Calculated properties

Calculations on Ba3NiO4 (space group R-3c) with r²SCAN+rVV10 yield a unit-cell volume (hexagonal axes) of 870.8 Å³, a number of atoms in the cell of 48 and a volume per atom of 18.14 Å³.